Calculated properties

Compound; Space group; Theory; Remark; Formation enthalpy [eV per atom]
InPS2Se2; P1; PET-OMAD-S (machine-learned potential); -; -0.31
AgCrSnS3; Cmcm; r2SCAN; -; -0.60
Y2MgHf; P4/mmm; r2SCAN; -; 0.04
KCa2TaO5; Immm; HSE06; -; -2.86
C17H21NO; P-1; r²SCAN+rVV10; -; -0.14
Ho3CuSnS7; P63; r2SCAN; -; -1.66
MgIn2S4; Imma; r2SCAN; -; -1.04
ordered Ga0.75Al0.25Sb; Amm2; LDA; -; -0.12
Na2CaHfH8; I-4; r2SCAN; -; -0.43
LiPbBiF8; I-4; r2SCAN; -; -2.48
Cs2KGdBr6; Fm-3m; r²SCAN+rVV10; -; -2.09
FeAl2B2; P4/mbm; r2SCAN; -; -0.13
CaCoMnGe2; I-4m2; PBEsol; -; -0.43
AgGa3As2Te2; P-4m2; r²SCAN+rVV10; -; -0.34
germanium ditelluride; P6_3mc; LDA; doubtful: it includes the strain energy of another functional's geometry; 0.03
Ti2TaAlC2; P63/mmc; r2SCAN; -; -0.84